Calculated properties

triclinic Ag2Cl13 [P-1] by r2SCAN+rVV10 -> elastic constant (C44) 5.5 GPa, elastic constant (C55) 4.8 GPa, elastic constant (C66) 2.3 GPa, elastic constant (C14) 1.3 GPa, elastic constant (C15) -2.1 GPa, elastic constant (C16) 0.5 GPa
HoRh2Ge2 [I4/mmm] by r2SCAN -> elastic constant (C11) 225 GPa, elastic constant (C12) 116 GPa, elastic constant (C13) 105 GPa, elastic constant (C33) 237 GPa, elastic constant (C44) 69.6 GPa, elastic constant (C66) 101 GPa
rhombohedral La3SnO6 [R-3] by r2SCAN -> elastic constant (C15) 5.1 GPa
cubic Co7Pd [Fm-3m] by r2SCAN -> elastic constant (C11) 262 GPa, elastic constant (C12) 172 GPa, elastic constant (C44) 142 GPa
BiZnInF6 [P312] by r2SCAN -> elastic constant (C11) 56.7 GPa, elastic constant (C12) 54.9 GPa, elastic constant (C13) 21.7 GPa, elastic constant (C33) 21.8 GPa, elastic constant (C44) 8.1 GPa, elastic constant (C15) -1.5 GPa
rhombohedral HfTiZnC [R3m] by r2SCAN -> elastic constant (C11) 291 GPa, elastic constant (C12) 77.5 GPa, elastic constant (C13) 62.2 GPa, elastic constant (C33) 197 GPa, elastic constant (C44) 48.4 GPa, elastic constant (C14) 50.3 GPa
monoclinic In2S3 (diindium trisulfide) [Cc] by r2SCAN+rVV10 -> elastic constant (C44) 13.5 GPa, elastic constant (C55) 15.0 GPa, elastic constant (C66) 15.5 GPa, elastic constant (C15) 6.7 GPa, elastic constant (C25) -7.4 GPa, elastic constant (C35) -1.8 GPa
tetragonal Sr3FeRuO7 [I4mm] by r2SCAN+U -> elastic constant (C11) 257 GPa, elastic constant (C12) 85.1 GPa, elastic constant (C13) 79.5 GPa, elastic constant (C33) 156 GPa, elastic constant (C44) 65.9 GPa, elastic constant (C66) 81.1 GPa
tetragonal B2SeS2 [I41md] by r2SCAN -> elastic constant (C11) 207 GPa, elastic constant (C12) 20.1 GPa, elastic constant (C13) 27.0 GPa, elastic constant (C33) 138 GPa, elastic constant (C44) 69.3 GPa, elastic constant (C66) 45.7 GPa
orthorhombic SrPtCd [Pnma] by r2SCAN -> elastic constant (C44) 38.6 GPa, elastic constant (C55) 23.5 GPa, elastic constant (C66) 28.6 GPa
ErRh2Ge2 [I4/mmm] by r2SCAN -> elastic constant (C11) 226 GPa, elastic constant (C12) 118 GPa, elastic constant (C13) 106 GPa, elastic constant (C33) 241 GPa, elastic constant (C44) 67.2 GPa, elastic constant (C66) 100 GPa
orthorhombic Nb3RhC [Cmcm] by r2SCAN -> elastic constant (C44) 53.8 GPa, elastic constant (C55) 101 GPa, elastic constant (C66) 106 GPa
tetragonal Mg4AlSn [P4/mmm] by r2SCAN -> elastic constant (C11) 75.0 GPa, elastic constant (C12) 24.0 GPa, elastic constant (C13) 30.8 GPa, elastic constant (C33) 69.9 GPa, elastic constant (C44) 32.1 GPa, elastic constant (C66) 23.0 GPa
triclinic CaAs3 [P-1] by r2SCAN -> elastic constant (C44) 28.4 GPa, elastic constant (C55) 31.4 GPa, elastic constant (C66) 29.6 GPa, elastic constant (C14) 2.8 GPa, elastic constant (C15) -6.0 GPa, elastic constant (C16) -4.5 GPa
BaMgAlSi2 [I-4m2] by r2SCAN -> elastic constant (C11) 116 GPa, elastic constant (C12) 28.5 GPa, elastic constant (C13) 38.0 GPa, elastic constant (C33) 61.2 GPa, elastic constant (C44) 39.2 GPa, elastic constant (C66) 50.7 GPa
cubic CaGaF6 [Fm-3m] by r2SCAN -> elastic constant (C11) 136 GPa, elastic constant (C12) 22.6 GPa, elastic constant (C44) 3.4 GPa
monoclinic Pd3ZnB [Cc] by r2SCAN -> elastic constant (C11) 208 GPa, elastic constant (C12) 124 GPa, elastic constant (C13) 126 GPa, elastic constant (C22) 211 GPa, elastic constant (C23) 150 GPa, elastic constant (C33) 253 GPa
hexagonal VWPt6 [P-6m2] by r2SCAN -> elastic constant (C11) 449 GPa, elastic constant (C12) 193 GPa, elastic constant (C13) 191 GPa, elastic constant (C33) 441 GPa, elastic constant (C44) 74.8 GPa
BaCu(SeO3)2 [Pmn21] by r2SCAN and HSE06 -> elastic constant (C11) 76.9 GPa, elastic constant (C12) 33.2 GPa, elastic constant (C13) 33.3 GPa, elastic constant (C22) 51.4 GPa, elastic constant (C23) 29.5 GPa, elastic constant (C33) 92.9 GPa
monoclinic Mg2Te3O8 [C2/c] by r2SCAN -> elastic constant (C46) -1.2 GPa
triclinic V3Sb(PO4)6 [P1] by r2SCAN -> elastic constant (C44) 52.6 GPa, elastic constant (C55) 51.2 GPa, elastic constant (C66) 63.5 GPa, elastic constant (C14) -9.0 GPa, elastic constant (C15) -4.2 GPa, elastic constant (C16) -3.3 GPa
calcium metagermanate wollastonite [P-1] by r2SCAN -> elastic constant (C44) 51.9 GPa, elastic constant (C55) 22.3 GPa, elastic constant (C66) 38.9 GPa, elastic constant (C14) -0.3 GPa, elastic constant (C15) 4.5 GPa, elastic constant (C16) -0.9 GPa
orthorhombic MgZrGaAl [Pmmm] by r2SCAN -> elastic constant (C44) 75.0 GPa, elastic constant (C55) 76.5 GPa, elastic constant (C66) 75.6 GPa
monoclinic Ba2AgAu [P21/m] by r2SCAN -> elastic constant (C46) 0.3 GPa